Calculated properties

When NbMo [Fd-3m] is calculated with PBEsol+SOC, the volume is 16.3 Å³ per atom.